triclinic AgZn3GaS5 (silver zinc gallium sulfide) (space group P1), vacant Ag site, 1a (0.5, 0.13, 0.4); DD-RSH-CAM (remark: further charges may be stable); transition level above valence band (+1/0): 0.19 eV; transition level below conduction band (+1/0): 3.31 eV; transition level above valence band (0/-1): 0.34 eV; transition level below conduction band (0/-1): 3.17 eV
hexagonal BaI2 (barium iodide) (space group P-62m); HSE; electronic permittivity: 4.10; refractive index: 2.02; birefringence: 0.030; reflectance below the gap: 0.115; electronic polarisability: 15.1 Å³ per formula unit
orthorhombic Sr2VN3 (strontium vanadium nitride) (space group Cmcm); r²SCAN; formation energy: -1.27 eV per atom
rhombohedral Br2IRb (space group R-3m); HSE; elastic Debye temperature: 71.85 K
rhombohedral Fe2O4Si (space group R-3); HSE; calculated band gap: 3.11 eV
monoclinic C7H6N2 (space group P21); HSE06+BSE; binding energy of the lowest direct exciton: 1.385 eV; energy of the lowest bright exciton: 3.133 eV; refractive index at 589 nm with excitons: 1.942
tetragonal Mg3Rh4Si (magnesium rhodium silicide) (space group I4/mmm); r²SCAN; plasma energy: 5.9 eV; root mean square Fermi speed: 0.76 ×10⁶ m/s; states of both spins at Fermi level: 0.32 per eV per atom; electron phonon coupling lambda: 0.15; transport electron phonon coupling: 0.15; phonon energy below which half of the transport coupling lies: 18 meV
monoclinic O2Zr, vacant Zr site; r2SCAN with HSE06 band edges (remark: further charges may be stable); transition level above valence band (+2/+1): 0.16 eV; transition level below conduction band (+2/+1): 5.05 eV; transition level above valence band (+1/0): 0.89 eV; transition level below conduction band (+1/0): 4.32 eV; transition level above valence band (0/-4): 1.90 eV; transition level below conduction band (0/-4): 3.31 eV
triclinic C22H18O8 (space group P-1); r2SCAN+rVV10; hole mass (at 14° from a): 2.3 m_e; hole mass (at 7° from b): 3.1 m_e
orthorhombic AgCuIrO4 (silver copper iridium oxide) (space group Imma), 193Ir Mössbauer spectroscopy; r²SCAN; isomer shift against Ir metal (Ir): -0.22 mm/s
cubic BKMgO3 (space group P213); r²SCAN; static dielectric constant: 5.9
trigonal BaNiO6Te (space group P312), calculated at 300 K; r2SCAN+U; frequency below which heat is carried (50%): 76 cm-1; frequency below which heat is carried (90%): 227 cm-1
orthorhombic AsMgPSn (space group I212121), calculated at 300 K; r2SCAN+rVV10; frequency below which heat is carried in 100 nm grains (50%): 54 cm-1; frequency below which heat is carried in 100 nm grains (90%): 147 cm-1
CaI2(0001) [P-3m1]/RbLaO2(0001) [R-3m] heterojunction; r2SCAN+rVV10 with HSE06 band edges; valence offset (film less substrate): -3.02 eV; conduction offset (film less substrate): -3.49 eV
rhombohedral Ba2AuP (barium gold phosphide) (space group R-3m); r2SCAN+rVV10; shear modulus: 15.8 GPa; Young's modulus: 40.4 GPa; Poisson ratio: 0.28; density: 5.82 g/cm³; hydrostatic bulk modulus: 29.9 GPa; universal anisotropy index: 1.9
trigonal La-Mg-In compound La2Mg12In7 (space group P-3); r²SCAN; bulk modulus: 45 GPa
orthorhombic Y-Ni-Ga compound Y2Ni4Ga3 (space group Cmce); r²SCAN; formation energy: -0.55 eV per atom
IrNiCu2 (space group C2/m), -1% biaxial strain in the (100) plane; HSE12s+SOC; density of states within about 0.2 eV of the Fermi level: 0.324 states/eV per atom; mean Fermi velocity: 5.674 10⁵ m/s
LaPrO2Br2 (space group P4mm); r2SCAN+rVV10; electron mass (in the ab plane): 0.58 m_e; electron mass (along c): 1.4 m_e
monoclinic AsS3Sr (space group P21/c); r2SCAN+rVV10; elastic constant (C46): -1.3 GPa
trigonal B2O6Pb2Sr (space group P-3); r2SCAN+rVV10; mean Bader basin volume (Sr): 16.9 Å³; mean Bader basin volume (Pb): 29.4 Å³; mean Bader basin volume (B): 1.7 Å³; mean Bader basin volume (O): 17.1 Å³
orthorhombic Ba2MgP2 (barium magnesium phosphide) (space group Ibam); r2SCAN+rVV10; volume: 29.7 Å³ per atom
triclinic MgMnO5Si (space group P-1); r2SCAN+U shifted to the HSE06 gap; refractive index at long wavelengths: 2.08; electronic permittivity: 4.31; refractive index at 589 nm: 2.17; birefringence at long wavelengths: 0.142; birefringence at 589 nm: 0.167; Abbe number: 15
monoclinic BaLaS6Sb2 (space group P21/c); r2SCAN+rVV10; quadrupole coupling size (La): 33.9 MHz; highest NQR line (La): 6.82 MHz